Computed values

GaBeCuSe3 in Cm was studied in r2SCAN, where its Se 4p-band center vs. VBM (occupied states) equals -4.09 eV.
Within r2SCAN+rVV10, HgGe4Br8 in C2/m is found to have a Br 4p-band center vs. VBM (occupied states) of -2.86 eV.
Within r2SCAN+rVV10, BaCuPaSe4 in P21/m is found to have a Pa 5f-band center vs. VBM (occupied states) of -1.71 eV, a 4p-projected electron count per Se site in the occupied bands of 4.7 and a Se 4p-band center vs. VBM (occupied states) of -3.00 eV.
Within r2SCAN+rVV10, AgFr2SbBr6 in Fm-3m is found to have a Br 4p-band center vs. VBM (occupied states) of -2.76 eV.
AlHTe in P1 was studied in r2SCAN+rVV10, where its Te 5p-band center vs. VBM (occupied states) equals -2.40 eV.
U2CdBa3S9 in P-3m1 was studied in r2SCAN+rVV10, where its U 5f-band center vs. VBM (occupied states) equals -1.03 eV, its 3p-projected electron count per S site in the occupied bands equals 4.8 and its S 3p-band center vs. VBM (occupied states) equals -2.14 eV.
NaCs2AsS4 in C2/m was studied in r2SCAN+rVV10, where its S 3p-band center vs. VBM (occupied states) equals -1.43 eV.
Within r2SCAN+rVV10, MgLaRbSe3 in Cmcm is found to have a Se 4p-band center vs. VBM (occupied states) of -1.26 eV.
PdCsPS4 in I4/mcm was studied in r2SCAN+rVV10, where its S 3p-band center vs. VBM (occupied states) equals -2.79 eV.
Within r2SCAN, chalcopyrite SnZnP2 is found to have a P 3p-band center vs. VBM (occupied states) of -2.92 eV.
Within r2SCAN+rVV10, Rb2Li2PaS4 in C2/m is found to have a S 3p-band center vs. VBM (occupied states) of -3.31 eV.
Tl6SeBr2Cl2 in C2/m was studied in r2SCAN+rVV10, where its Br 4p-band center vs. VBM (occupied states) equals -2.57 eV, its 3p-projected electron count per Cl site in the occupied bands equals 5.4 and its Cl 3p-band center vs. VBM (occupied states) equals -2.98 eV.
In2Te5(II) in C2/c was studied in r2SCAN+rVV10, where its Te 5p-band center vs. VBM (occupied states) equals -2.35 eV.
AuBiRb2Cl6 in P1 was studied in r2SCAN+rVV10, where its Au 5d-band center vs. VBM (occupied states) equals -1.83 eV, its 3p-projected electron count per Cl site in the occupied bands equals 5.5 and its Cl 3p-band center vs. VBM (occupied states) equals -2.15 eV.
Within r2SCAN+rVV10, TlRb2I3 in C2/m is found to have an I 5p-band center vs. VBM (occupied states) of -0.95 eV.
defect chalcopyrite Ga2CdTe4 in I-4 was studied in r2SCAN+rVV10, where its Te 5s-band center vs. VBM (occupied states) equals -10.79 eV, its 5p-projected electron count per Te site in the occupied bands equals 4.4 and its Te 5p-band center vs. VBM (occupied states) equals -2.20 eV.
Within r2SCAN+rVV10, In3SI7 in P3m1 is found to have an I 5p-band center vs. VBM (occupied states) of -1.55 eV.
Within r2SCAN+rVV10, Cs2SiAs2 in Ibam is found to have an As 4p-band center vs. VBM (occupied states) of -2.15 eV.
PuAg2Cs2Te4 in C2/m was studied in r2SCAN+rVV10, where its Pu 5f-band center vs. VBM (occupied states) equals -1.34 eV, its 5s-projected electron count per Te site in the occupied bands equals 1.7, its Te 5s-band center vs. VBM (occupied states) equals -10.60 eV, its 5p-projected electron count per Te site in the occupied bands equals 4.7 and its Te 5p-band center vs. VBM (occupied states) equals -1.90 eV.
UNaRb2Te4 in P2/m was studied in r2SCAN+rVV10, where its Te 5s-band center vs. VBM (occupied states) equals -9.83 eV, its 5p-projected electron count per Te site in the occupied bands equals 4.7 and its Te 5p-band center vs. VBM (occupied states) equals -1.39 eV.
Within r2SCAN+rVV10, KCeGeS4 in P21 is found to have a Ge 4s-band center vs. VBM (occupied states) of -11.09 eV, a 4p-projected electron count per Ge site in the occupied bands of 2.2, a 3p-projected electron count per S site in the occupied bands of 4.7 and a S 3p-band center vs. VBM (occupied states) of -3.17 eV.
Within r2SCAN+U+rVV10, TiCeNa2Cl8 in P2/m is found to have a Cl 3p-band center vs. VBM (occupied states) of -3.79 eV.
Within r2SCAN+rVV10, AgPbMgCl5 in C2/c is found to have a Cl 3p-band center vs. VBM (occupied states) of -2.71 eV.
Cs2Ba2USe6 in C2/m was studied in r2SCAN+rVV10, where its U 5f-band center vs. VBM (occupied states) equals -0.90 eV, its 4p-projected electron count per Se site in the occupied bands equals 4.8 and its Se 4p-band center vs. VBM (occupied states) equals -1.27 eV.